DFT-r2SCAN predicts that tetragonal Ti2Sc2GeSi in P4mm has a Vzz(Ti) of -0.61 ×10²¹ V/m², an asymmetry parameter η of the Ti EFG tensor of 0.70, an absolute value of the nuclear quadrupole coupling constant of titanium of 3.65 MHz, a highest-frequency Ti NQR line of 0.742 MHz, a Vzz(Ge) of -0.14 ×10²¹ V/m² and an asymmetry parameter η of the Ge EFG tensor of 0.00.
DFT-r2SCAN gives tetragonal In4La3Ge in I4/mcm a Vzz(In) of 6.18 ×10²¹ V/m², an asymmetry parameter η of the In EFG tensor of 0.60, an absolute value of the nuclear quadrupole coupling constant of indium of 115 MHz, a highest-frequency In NQR line of 18.7 MHz, a Vzz(Ge) of 1.08 ×10²¹ V/m² and an asymmetry parameter η of the Ge EFG tensor of 0.00.
DFT-r2SCAN predicts that tetragonal Mn2CrV in P4/mmm has a Vzz(V) of -1.67 ×10²¹ V/m², an asymmetry parameter η of the V EFG tensor of 0.00, an absolute value of the nuclear quadrupole coupling constant of vanadium of 2.11 MHz, a highest-frequency V NQR line of 0.451 MHz, a Vzz(Cr) of 1.81 ×10²¹ V/m² and an asymmetry parameter η of the Cr EFG tensor of 0.00.
DFT-r2SCAN gives AuNb(PO4)2 in C2/m a Vzz(Nb) of 2.52 ×10²¹ V/m², an asymmetry parameter η of the Nb EFG tensor of 0.28, an absolute value of the nuclear quadrupole coupling constant of niobium of 19.5 MHz, a highest-frequency Nb NQR line of 3.23 MHz, a Vzz(P) of -4.03 ×10²¹ V/m² and an asymmetry parameter η of the P EFG tensor of 0.40.
DFT-r2SCAN predicts that rhombohedral ScYAsSe in R3m has a Vzz(As) of 0.66 ×10²¹ V/m², an asymmetry parameter η of the As EFG tensor of 0.00, an absolute value of the nuclear quadrupole coupling constant of arsenic of 4.93 MHz, a highest-frequency As NQR line of 2.47 MHz, a Vzz(Se) of 0.55 ×10²¹ V/m² and an asymmetry parameter η of the Se EFG tensor of 0.00.
r2SCAN+U predicts that rhombohedral CoCaF6 in R-3 has a Vzz(Ca) of -0.21 ×10²¹ V/m², an asymmetry parameter η of the Ca EFG tensor of 0.00, an absolute value of the nuclear quadrupole coupling constant of calcium of 0.205 MHz, a highest-frequency Ca NQR line of 0.044 MHz, a Vzz(Co) of 14.4 ×10²¹ V/m² and an asymmetry parameter η of the Co EFG tensor of 0.00.
DFT-r2SCAN gives orthorhombic Rh4CrMo in Amm2 a Vzz(Mo) of -0.58 ×10²¹ V/m², an asymmetry parameter η of the Mo EFG tensor of 0.57, an absolute value of the nuclear quadrupole coupling constant of molybdenum of 0.310 MHz, a highest-frequency Mo NQR line of 0.088 MHz, a Vzz(Cr) of -0.42 ×10²¹ V/m² and an asymmetry parameter η of the Cr EFG tensor of 0.92.
r2SCAN+rVV10 predicts that RbGdMnTe3 in Cmcm has a Vzz(Rb) of -0.36 ×10²¹ V/m², an asymmetry parameter η of the Rb EFG tensor of 0.81, an absolute value of the nuclear quadrupole coupling constant of rubidium of 1.17 MHz, a highest-frequency Rb NQR line of 0.645 MHz, a Vzz(Gd) of 5.49 ×10²¹ V/m² and an asymmetry parameter η of the Gd EFG tensor of 0.06.